- IrTeSe (P3m1): r2SCAN+rVV10 layer strain upon isolation from the bulk -2.4 %, layer-to-layer distance in the crystal 5.24 Å, distance of closest approach between atoms of different layers 3.38 Å
- C10H6CaN4O4 (I41/amd): r2SCAN+rVV10 layer strain upon isolation from the bulk -0.4 %, layer-to-layer distance in the crystal 6.35 Å, distance of closest approach between atoms of different layers 2.40 Å
- TiTaS4 (C2/m): r2SCAN+rVV10 layer strain upon isolation from the bulk 0.0 %, layer-to-layer distance in the crystal 5.86 Å, distance of closest approach between atoms of different layers 3.49 Å